Calculated properties

With PBE+U, we obtain for CoMnBO$_4$ [#14] a volume of the conventional unit cell (Z = 4) of 283.4 Å³.
With PBEsol, we obtain for Al5Sb4As [I-4] a cell volume of 555.6 Å³, a number of formula units Z of 2 and a volume per atom of 27.78 Å³.
Calculations on NH$_4$At [#44] with PET-MAD-S 1.6 (machine-learned potential) yield a unit-cell volume of 214.7 Å³, a number of formula units Z of 2 and a volume per atom of 17.89 Å³.
Calculations on SrIr$_2$O$_5$ [#2] with r2SCAN+rVV10 yield a cell volume V of 223.5 Å³, a number of atoms in the cell of 16 and a volume per atom of 13.97 Å³.
With r2SCAN+rVV10, we obtain for La2Ni2In [P4/mbm] a unit-cell volume of 221.5 Å³ and a number of atoms in the cell of 10.
Calculations on LiCl [#194] with PBEsol yield a cell volume of 64.71 Å³ and a number of atoms in the cell of 4.
Calculations on As$_4$SeS$_2$ [#166] with r2SCAN+rVV10 yield a cell volume (hexagonal axes, 21 atoms) of 456.0 Å³.
With r2SCAN, we obtain for CsPdAgAs2 [P21/m] a unit cell volume (10 atoms) of 304.6 Å³.
With PET-MAD-S 1.6+D3(BJ) (machine-learned potential), we obtain for In3PAsSb [Cm] a unit-cell volume of 347.9 Å³ and a number of formula units Z of 2.
Calculations on rutile SnO$_2$ with PBEsol yield a cell volume (6 atoms) of 73.28 Å³.
Calculations on Ta$_6$W$_5$Rh [#71] with r2SCAN+rVV10 yield a volume of the conventional unit cell (Z = 2) of 396.2 Å³.
With PET-OMat-S (machine-learned potential), we obtain for MgZnTe$_2$ [#156] a conventional cell volume of 128.3 Å³ and a number of formula units Z of 1.
Calculations on Cu$_3$In$_2$ [#70] with r2SCAN yield a volume of the conventional unit cell (Z = 8) of 659.1 Å³.
With r2SCAN+rVV10, we obtain for C$_7$H$_7$Cl$_2$NO$_2$S [#2] a unit cell volume (40 atoms) of 451.6 Å³.
Calculations on SrAu$_6$Ge [#166] with PBEsol yield a volume of the unit cell (hexagonal axes) of 515.6 Å³ and a number of formula units Z of 3.
With r2SCAN+rVV10, we obtain for Tl2MnSnSe4 [I-42m] a unit cell volume (16 atoms) of 435.7 Å³ and a volume per atom of 27.23 Å³.
With PBE+D3(BJ), we obtain for β-Sn3N4 [P63/m] a conventional cell volume of 237.3 Å³ and a number of formula units Z of 2.
Calculations on LiYbYWO$_6$ [#4] with r2SCAN yield a volume of the conventional unit cell (Z = 2) of 229.2 Å³.
Calculations on Ge5Si3 [Amm2] with GFN1-xTB (tight binding) yield a cell volume (16 atoms) of 374.5 Å³.
With PET-MAD-S 1.6 (machine-learned potential), we obtain for ordered Zr$_{0.5}$Ti$_{0.5}$ [#164] a unit-cell volume (4 atoms) of 82.33 Å³.
Calculations on GeSi2O6 [C2] with r2SCAN yield a volume of the conventional unit cell of 467.6 Å³, a number of formula units Z of 4 and a volume per atom of 12.99 Å³.
With r2SCAN, we obtain for La$_2$MnIrN$_4$ [#12] a volume of the unit cell of 460.5 Å³ and a number of formula units Z of 4.
Calculations on rock-salt AgCl [Fm-3m] with AM05 yield a volume of the unit cell (Z = 4) of 165.0 Å³ and a volume per atom of 20.62 Å³.
With PBEsol, we obtain for ZrTi$_3$V$_8$N$_4$ [#107] a unit-cell volume of 376.5 Å³ and a number of formula units Z of 2.